Computed values

Crystal & Space group & Case & Theory & Result \\
\hline
tetragonal spinel LiZnNbO4 & P4322 & gap: own, wavelength: 589, thickness: 500 & r2SCAN with independent particles and r2SCANh's gap & spread of the absorption onset energy E$_{onset}$ between polarisations 0.02 eV; absorption coefficient at 589 nm 0.00 per μm; theoretical maximum solar cell efficiency for a film 500 nm thick 0.0 %; high-frequency dielectric constant ε$_{∞}$ in the independent-particle approximation 4.21; Abbe number 28.9 \\
Ni$_{5}$Ti$_{3}$O$_{12}$ & R3, #146 & gap: HSE06, wavelength: 589, thickness: 200 & r2SCAN+U with independent particles and HSE06's gap & spread of the absorption onset energy E$_{onset}$ between polarisations 0.00 eV; absorption coefficient at 589 nm 22.29 per μm; theoretical maximum solar cell efficiency for a film 200 nm thick 22.2 %; high-frequency dielectric constant ε$_{∞}$ in the independent-particle approximation 6.82 \\
SrCaSi$_{2}$F$_{12}$ & R$\bar{3}$m, #166 & gap: G0W0, wavelength: 157, thickness: 500 & r2SCAN with independent particles and G0W0's gap & spread of the absorption onset energy E$_{onset}$ between polarisations 0.27 eV; absorption coefficient at 157 nm 0.00 per μm; theoretical maximum solar cell efficiency for a film 500 nm thick 0.0 %; high-frequency dielectric constant ε$_{∞}$ in the independent-particle approximation 1.95; Abbe number 194.6 \\